First-principles data

formula & symmetry & method & electronic heat capacity coefficient γ [mJ/(mol K²)] \\
\hline
Ta2VCo3 & R-3m & PBEsol+DMFT & 17.436 \\
MgCoPtIn & P4/mmm & PBEsol+DMFT & 6.448 \\